Simulation summary

Compound; Symmetry; System; Functional; Remark; Result
nitryl hexafluoroantimonate ((NO2)SbF6); Cmmm, No. 65; -; r2SCAN+rVV10; -; enthalpy of formation -1.80 eV atom⁻¹
YNiZn; Pnma, No. 62; -; r2SCAN meta-GGA; -; "stiffness matrix element C44 55.9 GPa; stiffness matrix element C55 28.9 GPa; stiffness matrix element C66 32.0 GPa"
La2NiCu3Sn4; P-4m2, No. 115; -; r2SCAN meta-GGA; -; electronic density of states at the Fermi level N(E_F) 0.46 per eV per atom
Sr2MgPt; R3m, No. 160; -; r2SCAN+rVV10; -; "ΔE_hull 69 meV/atom; E_coh 3.47 eV atom⁻¹; mass density 4.74 g cm⁻³; DFT+SOC formation energy -0.485 eV atom⁻¹"
CrV2MoO6; R3, No. 146; -; r2SCAN+U; -; "stiffness matrix element C11 327 GPa; stiffness matrix element C12 152 GPa; stiffness matrix element C13 171 GPa; stiffness matrix element C33 325 GPa; stiffness matrix element C44 97.5 GPa; stiffness matrix element C14 -16.3 GPa"
NbMo2GaB4; Pmmm; -; r2SCAN meta-GGA; -; total magnetic moment per atom 0.00 μ_B/atom
Zn2VO3(PO4); Cm; -; r2SCAN meta-GGA; -; "stiffness matrix element C11 147 GPa; stiffness matrix element C12 93.2 GPa; stiffness matrix element C13 108 GPa; stiffness matrix element C22 191 GPa; stiffness matrix element C23 120 GPa; stiffness matrix element C33 212 GPa"
NaTlCaF6; P42nm, No. 102; -; HSE06 hybrid DFT; -; calculated energy band gap 5.71 eV
CuAl7; P1, No. 1; neutral Cu-on-Al antisite defect (CuAl) (next to 12 Al), 32-atom cell, Al-rich; r2SCAN+D4; doubtful: it includes the strain energy of another functional's geometry; formation energy -0.03 eV
interfacial oxygen interstitial in the CoSi2(001)/Si0.5Ge0.5(001) contact; -; 1.62×10¹⁴ per cm²; r2SCAN meta-GGA; "an idealized interface; this method failed its lab check"; "n-type SBH 0.46 eV; p-type Schottky barrier height 0.14 eV"
CuMg2GeSe4; I-42m, No. 121; -; r2SCAN+rVV10; -; "optical reflectivity R at 450 nm 19 %; optical reflectivity R at 550 nm 24 %; optical reflectivity R at 633 nm 20 %; optical reflectivity R at 650 nm 19 %"
mullite-type YMn2O5 (0 1 0) surface; -; terminated by 2 O over Y; r2SCAN+U; -; magnetic moment within the atomic spheres of the uppermost Mn atoms 3.66 μB